Calculated properties

Compound; Symmetry; System; Functional; Remark; Result
WAl5; P6_322; -; DFT (r2SCAN); -; "rms vibrational amplitude of tungsten in the c direction at 298 K 0.051 Å; u_rms of W perpendicular to c at 298 K 0.052 Å; rms vibrational amplitude of aluminum in the c direction at 298 K 0.070 Å; u_rms of Al perpendicular to c at 298 K 0.074 Å"
IrRhZnSi; F-43m; (110) surface, 8.4 Å film; HSEsol; doubtful: it includes the strain energy of another functional's geometry; surface energy 1.71 J/m2